At the DFT-r2SCAN level, amorphous Ta$_{76}$Ni$_{12}$Si$_{12}$ (remark: a learned potential made the glass; not converged) shows a Seebeck coefficient (300 K) of -0.6 μV K⁻¹.
According to DFT-r2SCAN, amorphous W$_{45}$Al$_{25}$Hf$_{15}$Si$_{15}$ (remark: a learned potential made the glass; some cells are partly ordered; not converged) has a Seebeck coefficient (300 K) of -2.2 μV K⁻¹.